Computed values

We ran r²SCAN on CoTiSi (space group P4/nmm, tetragonal) and found that its mean density of states in a window of roughly ±0.4 eV centred on EF is 0.644 states/eV per atom and its highest phonon frequency at q = 0 for the cell used in the calculation is 430.4 1/cm. We ran HSE on the (110) surface of half-Heusler HfRhSb (space group F-43m) (ending in HfRhSb over HfRhSb, from the bulk band edges) and found that its VBM depth below vacuum is 4.31 eV. We ran HSE on Au2BaF12 (space group P-4m2, tetragonal) and found that its calculated min. direct gap is 3.99 eV, its calculated SOC-corrected band gap is 3.91 eV and its calculated direct gap Eg,dir with spin-orbit coupling included is 3.91 eV. We ran r2SCAN+rVV10 shifted to the HSE06 gap on UBa2Na3Se6 (space group C2/m, monoclinic) and found that its RI (long-wavelength limit) is 2.32, its ion-clamped dielectric constant is 5.37, its refractive index n (λ = 589 nm) is 2.61, its Δn (long-wavelength limit) is 0.061, its birefringence Δn at 589 nm is 0.055 and its direct absorption onset at α = 1 μm⁻¹ is 2.20 eV. We ran r²SCAN on Zn8Pd3Y3 (space group Immm, orthorhombic) and found that its Im ε_inter at ħω = 0.5 eV is 102, its Im ε_inter at ħω = 0.75 eV is 72, its Im ε_inter at ħω = 1 eV is 42, its Im ε_inter at ħω = 1.25 eV is 34, its Im ε_inter at ħω = 1.5 eV is 26 and its Im ε_inter at ħω = 2 eV is 15. When ZnTi5 (space group P4/mmm, tetragonal) is calculated with BEEF-vdW, the mean density of states in a window of roughly ±0.2 eV centred on EF is 1.433 states/eV per atom. When AuMg2N (space group R-3m, rhombohedral) is calculated with r²SCAN, the C11 is 165 GPa, the C12 is 56.4 GPa, the C13 is 67.2 GPa, the C33 is 138 GPa, the C44 is 29.9 GPa and the C14 is 6.2 GPa. We ran PET-OMat-S (machine-learned potential) on MgSr2Se3 (space group Immm, orthorhombic) and found that its frequency of the lowest Γ-point optical mode (negative values denote imaginary frequencies) is -103.0 1/cm. When Ti3Mn5Ca7SrO22 (space group P1, triclinic) is calculated with HSE, the maximum absolute site-projected moment within Mn spheres is 3.30 μ_B. When HgCu2SiS4 (space group I-42m, tetragonal) is calculated with LDA, the electron band mass is 0.13 mₑ. We ran r²SCAN on Bi2Pd7Ca (space group I4/mmm, tetragonal) and found that its lightness in the CIE L*a*b* color space is 81, its CIE 1976 a* coordinate is -1, its yellowness (b*) is 5 and its colour coordinate C* (CIELAB) is 6. When Co2AgKCl6 (space group C2/c, monoclinic) is calculated with HSE, the calculated min. direct gap is 3.71 eV. When F on S's site in ZnP2S6 (space group C2/c) (site 8f at 0.11 0.09 0.59) is calculated with r2SCAN with HSE06 band edges, the ZPL position for hole capture by a center of charge -1 is 1.56 eV, the Franck–Condon relaxation energy on hole trapping by the -1 charge state is 1.00 eV, the free-to-bound emission peak (radiative hole capture, initial q = -1) is 0.57 eV and the FWHM at 300 K of the luminescence from hole capture by a centre of charge -1 is 0.54 eV. When Al5PdNi4 (space group P4/mmm, tetragonal) is calculated with r²SCAN, the 450 nm reflectance is 46 %, the 550 nm reflectance is 32 %, the 633 nm reflectance is 34 % and the 650 nm reflectance is 38 %. We ran r²SCAN on the (001) surface plane of Fe2Zn2OTe3 (space group P-4m2, tetragonal) (terminated by a half-occupied layer of Te, with Fe, Te and Fe beneath, from the bulk band edges) and found that its surface electron affinity (EA) is 5.26 eV. When hexagonal hafnium diboride (0001)/orthorhombic Bi2TeO5(100) is calculated with r2SCAN+rVV10 (remark: this method failed a lab check: work of separation), the work of separation is 3.79 J/m2. We ran r²SCAN on Cs2TlIn3F12 (space group R-3m) and found that its 5s orbital population per In atom (occupied states) is 0.4, its indium 5s band centre (filled states only, valence band top at zero) is -5.47 eV, its 5p orbital population per In atom (occupied states) is 0.5, its indium 5p band centre (filled states only, valence band top at zero) is -3.84 eV, its 2p orbital population per F atom (occupied states) is 5.6 and its fluorine 2p band centre (filled states only, valence band top at zero) is -2.59 eV. We ran r2SCAN+U on CaCuP2O7 (space group P-1) and found that its size of the Cu NMR quadrupolar coupling CQ is 95.6 MHz and its highest zero-field quadrupole resonance frequency of the Cu nuclei is 47.9 MHz. We ran r²SCAN on RhSbP (space group P21/c) and found that its electron effective mass for density of states calculations is 2.0 mₑ, its effective density of states for electrons at T = 300 K is 7.2e+19 per cm³, its energy separation between the two lowest conduction bands is 0.00 eV, its effective hole mass is 0.33 mₑ, its density of states effective mass of holes is 0.98 mₑ and its hole effective density of states (Nv) at 300 K is 2.4e+19 per cm³. We ran r2SCAN+rVV10 on RuSF2 (space group P21, monoclinic) (remark: the magnetic order is undecided) and found that its highest magnetic moment on any atom is 0.92 μ_B, its saturation magnetisation μ_0M_s is 0.21 T, its magnitude of the spin polarisation P at the Fermi energy is 100 % and its energy of the lowest non-ferromagnetic order relative to the ferromagnetic state is 2 meV per magnetic atom. When the point defect Mg_i in MgK2H4 (space group I4/mmm, tetragonal) (atomic chemical potentials pinned by the products of host decomposition) is calculated with r2SCAN with HSE06 band edges (remark: further charges may be stable), the defect formation energy at the valence band maximum (q = +2) is -2.42 eV, the defect formation energy at the valence band maximum (q = +1) is 0.44 eV and the defect formation energy at the valence band maximum (q = 0) is 3.68 eV. When Ru6MoW (space group P-6m2, hexagonal) is calculated with r²SCAN, the unscreened free-electron (Drude) plasma energy is 5.83 eV, the lowest of the three principal unscreened plasma energies is 5.09 eV, the lowest plasmon energy is 11.06 eV, the solar absorptivity of the opaque material is 32 %, the daylight transmittance of a 10 nm film is 9 % and the hyperbolic bandwidth is 0.00 eV. When CrP4O12 (space group C2/c) is calculated with r2SCAN+U, the mean net atomic charge of Cr from Bader analysis is 2.15 e, the mean net atomic charge of P from Bader analysis is 3.87 e and the mean net atomic charge of O from Bader analysis is -1.47 e. When the point defect La_Ba in W2Zn2SrBa3O12 (space group R3m, rhombohedral) (Wyckoff site 3a, x = 0, y = 0, z = 0.5) is calculated with r2SCAN with HSE06 band edges (remark: further charges may be stable), the ZPL position for hole capture by a center of charge 0 is 3.83 eV, the Franck–Condon relaxation energy on hole trapping by the 0 charge state is 0.95 eV, the mean phonon energy of the q → q + 1 hole-capture transition with q = 0 is 74 meV, the lower limit of the Huang-Rhys parameter for hole capture at q = 0 is 12.8, the ΔEb (classical, nonradiative hole capture, q = 0) is 2.19 eV and the free-to-bound emission peak (radiative hole capture, initial q = 0) is 2.88 eV. When the point defect Li_Mg in magnesium silicon diphosphide (space group Pna21, orthorhombic) is calculated with r2SCAN with HSE06 band edges (remark: further charges may be stable), the number of unpaired spins in charge state 0 is 1 and the number of unpaired spins in charge state -1 is 0.00. When hafnium germanate (space group I-4m2, tetragonal) is calculated with SevenNet-0 (machine-learned potential), the VRH shear modulus G is 53.80 GPa, the Young's modulus (Voigt–Reuss–Hill average) is 145.9 GPa, the second-order elastic constant C11 is 271.2 GPa, the second-order elastic constant C12 is 106.6 GPa, the second-order elastic constant C13 is 136.3 GPa and the second-order elastic constant C33 is 220.0 GPa. We ran r²SCAN on Ga2AuAg5 (space group Immm, orthorhombic) and found that its Vzz at the Ga nucleus is 4.73 ×10²¹ V/m², its asymmetry parameter of the electric field gradient at Ga is 0.35, its size of the Ga NMR quadrupolar coupling CQ is 19.5 MHz and its highest zero-field quadrupole resonance frequency of the Ga nuclei is 9.97 MHz. We ran r2SCAN+rVV10 on In3Na2KI6 (space group C2/m, monoclinic) and found that its Vzz at the K nucleus is 0.80 ×10²¹ V/m², its asymmetry parameter of the electric field gradient at K is 0.50, its size of the K NMR quadrupolar coupling CQ is 1.16 MHz, its highest zero-field quadrupole resonance frequency of the K nuclei is 0.603 MHz, its Vzz at the Na nucleus is -0.26 ×10²¹ V/m² and its asymmetry parameter of the electric field gradient at Na is 0.28. When aluminium sulphide (space group R-3c, rhombohedral) (calculated at 300 K) is calculated with r²SCAN, the κL ∥ a (within one 100 nm grain) is 6.9 W m⁻¹ K⁻¹, the intragranular κ_lat along the b axis (grain size 100 nm) is 6.9 W m⁻¹ K⁻¹ and the lattice thermal conductivity along the c axis within a single 100 nm grain is 8.8 W m⁻¹ K⁻¹. We ran r2SCAN+rVV10 on the (101) surface plane of thulium sesquisulfide (space group Pnma, orthorhombic) (remark: 4f levels left out) and found that its VBM depth below vacuum is 6.44 eV. When PdAg2Zn9 (space group P-1) is calculated with r²SCAN, the average Bader volume per Pd atom is 17.6 Å3, the average Bader volume per Ag atom is 17.4 Å3 and the average Bader volume per Zn atom is 13.5 Å3. When Bi substituting for S in orthorhombic SiS2 (space group Ibam) (1 in 32) is calculated with r2SCAN+D4, the total magnetic moment per cell is 1 μ_B and the largest on-site spin moment is 0.554 μ_B.